Within PBEsol+DMFT, tetragonal VNi3Se4 in P-42m (+2% biaxial strain in the (001) plane) is found to have a Sommerfeld coefficient γ of 43.912 mJ/(mol K²). Within r²SCAN, NpPtPH in P3m1 is found to have an E above hull of 0.0 meV/atom, an atomisation energy per atom of 4.95 eV/atom, an electronic DOS g(E_F) of 0.29 per eV per atom, a bare electronic specific heat coefficient γ of 2.76 mJ/(mol K²), a mass density of 12.64 g cm⁻³ and a formation energy with SOC of -0.965 eV/atom. a (0001)-oriented rhombohedral Co2Se3 surface in R-3c (7.7 Å film) was studied in PBEsol+DMFT, where its Sommerfeld coefficient γ equals 7.405 mJ/(mol K²). rhombohedral La2ZnNiO6 in R-3 was studied in r2SCAN, harmonic, where its S_vib(298 K, r2SCAN) equals 217 J/(mol K), its largest vibrational wavenumber at the Brillouin-zone centre (r2SCAN, LO shift omitted) equals 659 cm⁻¹, its r2SCAN imaginary soft-mode frequency (most negative value, 0 if none) equals 0 cm⁻¹, its frequency of the lowest-lying optic mode at the Brillouin-zone centre (r²SCAN, imaginary taken as negative) equals 68 cm⁻¹, its mean phonon wavenumber at the r²SCAN level equals 317 cm⁻¹ and its r2SCAN zero-point vibrational energy equals 58.9 meV/atom. MoZn in I4/mmm was studied in r²SCAN, where its E above hull equals 96 meV/atom, its atomisation energy per atom equals 3.51 eV/atom, its electronic DOS g(E_F) equals 0.33 per eV per atom, its bare electronic specific heat coefficient γ equals 1.56 mJ/(mol K²) and its mass density equals 9.03 g cm⁻³. Within r²SCAN, Pd4Pt3Zn2 in C2/m is found to have an E above hull of 23 meV/atom, an atomisation energy per atom of 4.36 eV/atom, an electronic DOS g(E_F) of 0.86 per eV per atom, a bare electronic specific heat coefficient γ of 18.27 mJ/(mol K²), a mass density of 14.37 g cm⁻³ and a formation energy with SOC of -0.311 eV/atom. Within PET-MAD, harmonic, at constant volume, on a structure that the potential relaxed and DFT didn't, orthorhombic BiSb2Se5 in Pnnm is found to have a harmonic heat capacity at 298 K by a learned potential of 193.6 J/(mol K). Within r2SCAN+rVV10, tetragonal La4As3Se in I4/mmm is found to have an E above hull of 1 meV/atom, an atomisation energy per atom of 5.59 eV/atom, an electronic DOS g(E_F) of 0.25 per eV per atom, a bare electronic specific heat coefficient γ of 4.80 mJ/(mol K²) and a mass density of 6.14 g cm⁻³. tetragonal BaFe2C2 in I4/mmm was studied in PBEsol+DMFT, where its Sommerfeld coefficient γ equals 8.855 mJ/(mol K²). tetragonal CaTi2Pt2 in I4/mmm (on the lattice of CaZr2Pt2) was studied in PBEsol+DMFT, where its Sommerfeld coefficient γ equals 9.450 mJ/(mol K²). Within r2SCAN+rVV10, trigonal ordered Rb0.5K0.5HgAs in P-3m1 is found to have a phonon entropy at 50 K of 31.2 J/(mol K), a phonon entropy at 100 K of 68.4 J/(mol K), a phonon entropy at 200 K of 115.5 J/(mol K), a phonon entropy at 298 K of 144.3 J/(mol K), a phonon entropy at 600 K of 195.9 J/(mol K) and a phonon entropy at 1000 K of 234.0 J/(mol K). hexagonal Ni6ZnGe in P-6m2 (on the lattice of Ni6ZnSn) was studied in PBEsol+DMFT, where its Sommerfeld coefficient γ equals 59.392 mJ/(mol K²).